DFT results

PtSeS in P3m1 | SCAN+rVV10 | unit cell volume: 60.07 Å³ | number of atoms in the cell: 3
Ti3Al3C5 in P6_3/mmc | r2SCAN | cell volume V (Z = 2): 234.2 Å³
ScNiC2 in Amm2 | r2SCAN | conventional cell volume: 84.59 Å³ | number of atoms in the cell: 8
L12 ScRh3 | PET-MAD (a learned potential that was trained on r2SCAN), at its own relaxed structure and not DFT's | volume of the unit cell (4 atoms): 59.52 Å³
HfTa3Ti6Ir2 in R3m | MACE-MPA-0 (machine-learned potential) | volume of the conventional unit cell (hexagonal axes): 617.0 Å³ | number of formula units Z: 3
Cr3MnAl2 in P4mm | r2SCAN | conventional cell volume: 81.90 Å³ | number of formula units Z: 1
KYTe2 in R-3m | r2SCAN+rVV10 | conventional cell volume (hexagonal axes): 420.6 Å³ | number of atoms in the cell: 12
SrNbO3 in Pnma | r2SCAN+rVV10 | volume of the conventional unit cell: 259.6 Å³ | number of atoms in the cell: 20 | volume per atom: 12.98 Å³
IrNi3Si8 in P4/mmm | GFN1-xTB (tight binding) | unit cell volume: 184.2 Å³ | number of formula units Z: 1
YGa2 in P6/mmm | PET-MAD-S 1.6 (machine-learned potential) | unit cell volume (Z = 1): 62.06 Å³
Sr2ZrPtO6 in I4/m | SevenNet-l3i5+D3(BJ) (machine-learned potential) | conventional cell volume (Z = 2): 264.9 Å³ | volume per atom: 13.25 Å³
Na3Ba4Mg in P4/mmm | r2SCAN | unit cell volume: 399.3 Å³ | number of formula units Z: 1